DFT results

PBEsol+DMFT run on PtNiGe₂Si₂ (R-3m, no. 166) finished: linear specific heat coefficient γ = 4.812 mJ/(mol K²)
PBEsol+DMFT run on niobium vanadium nitride (Nb₂V₄N₃) (C2, no. 5) finished: linear specific heat coefficient γ = 14.040 mJ/(mol K²)
PBEsol+DMFT run on YNi2SiP (Fmm2) finished: linear specific heat coefficient γ = 5.370 mJ/(mol K²)
PBEsol+DMFT run on Zr-Ni-Ag compound Zr₂NiAg (Fm-3m, no. 225) finished: linear specific heat coefficient γ = 13.980 mJ/(mol K²)
PBEsol+DMFT run on Ta₂MoSe₄Te₂ (P3m1, no. 156) finished: linear specific heat coefficient γ = 14.922 mJ/(mol K²)
PBEsol+DMFT run on Mo-Ir-Zn compound Mo₂IrZn (P4/mmm, no. 123) finished: linear specific heat coefficient γ = 9.100 mJ/(mol K²)
PBEsol+DMFT run on Ti2Ta2CoAl7 (Imm2), -0.5% biaxial strain in the (001) plane finished: linear specific heat coefficient γ = 20.33 mJ/(mol K²)
PBEsol+DMFT run on Ni-Pt-Cu compound Ni₄Pt₄Cu (I4/mmm, no. 139), ε_biax = -3% in the (110) plane finished: linear specific heat coefficient γ = 70.524 mJ/(mol K²)
PBEsol+DMFT run on vanadium chromium phosphide (VCrP) (P-62m, no. 189) finished: linear specific heat coefficient γ = 8.691 mJ/(mol K²)
PBEsol+DMFT run on CaRhCoP2 (I-4m2) finished: linear specific heat coefficient γ = 11.570 mJ/(mol K²)
PBEsol+DMFT run on Mn-Fe-Co-Ni compound MnFeCoNi (I-4m2, no. 119) finished: linear specific heat coefficient γ = 68.56 mJ/(mol K²)
PBEsol+DMFT run on Hf2TiAg (P4/mmm) finished: linear specific heat coefficient γ = 8.848 mJ/(mol K²)
PBEsol+DMFT run on Nb2CSi (P63/mmc) finished: linear specific heat coefficient γ = 3.244 mJ/(mol K²)
PBEsol+DMFT run on titanium rhodium boride (TiRh₃B) (Pm-3m, no. 221) finished: linear specific heat coefficient γ = 1.460 mJ/(mol K²)
PBEsol+DMFT run on Ni-Au-Sn compound NiAuSn (I4/mmm, no. 139) finished: linear specific heat coefficient γ = 6.195 mJ/(mol K²)
PBEsol+DMFT run on BaNi₂Si₂N (I4/mmm, no. 139) finished: linear specific heat coefficient γ = 7.146 mJ/(mol K²)
PBEsol+DMFT run on nickel magnesium arsenide (NiMgAs) (F-43m, no. 216) finished: linear specific heat coefficient γ = 4.644 mJ/(mol K²)
PBEsol+DMFT run on zirconium titanium vanadium oxide (Zr₂Ti₃VO₂) (Imm2, no. 44) finished: linear specific heat coefficient γ = 16.744 mJ/(mol K²)
PBEsol+DMFT run on B2 FeSi finished: linear specific heat coefficient γ = 1.938 mJ/(mol K²); vs experiment: FeSi (cubic, P213): Sommerfeld coefficient = 5.1 mJ/(mol K²) (linear term below 0.1 K, from defect-induced carriers)
PBEsol+DMFT run on MoVSe₂Te₂ (P3m1, no. 156) finished: linear specific heat coefficient γ = 21.396 mJ/(mol K²)
PBEsol+DMFT run on CsCl-type VRu finished: linear specific heat coefficient γ = 10.048 mJ/(mol K²)
PBEsol+DMFT run on tin cobalt germanide (SnCo₃Ge₂) (P6/mmm, no. 191) finished: linear specific heat coefficient γ = 5.922 mJ/(mol K²)
PBEsol+DMFT run on Ru-Rh-Pt compound Ru₃RhPt₂ (P3m1, no. 156) finished: linear specific heat coefficient γ = 17.034 mJ/(mol K²)
PBEsol+DMFT run on NbSiSe (P4/nmm, no. 129), two-dimensional crystal, 1 layer thick finished: linear specific heat coefficient γ = 3.204 mJ/(mol K²)